Cl6 Pt1 Zn1 (C2, #5) was studied in r2SCAN+rVV10, where its formation energy relative to the convex hull equals 0.0 meV per atom, its atomization energy per atom equals 2.95 eV per atom, its mass per unit volume equals 4.29 g/cm3 and its formation energy per atom including spin-orbit coupling equals -0.998 eV per atom.

Within r2SCAN+rVV10, Ba2 O2 Sb2 Se3 (C2/m, #12) is found to have a formation energy relative to the convex hull of 0.0 meV per atom, an atomization energy per atom of 4.36 eV per atom, a mass per unit volume of 5.66 g/cm3 and a formation energy per atom including spin-orbit coupling of -1.705 eV per atom.

Within r2SCAN, Ge1 In2 N4 Zn1 (I-42m, #121) is found to have a formation energy relative to the convex hull of 47 meV per atom, an atomization energy per atom of 3.83 eV per atom and a mass per unit volume of 6.57 g/cm3.

Ag1 Ba1 F5 (P-1, #2) was studied in r2SCAN, where its formation energy relative to the convex hull equals 7 meV per atom, its atomization energy per atom equals 3.84 eV per atom and its mass per unit volume equals 5.30 g/cm3.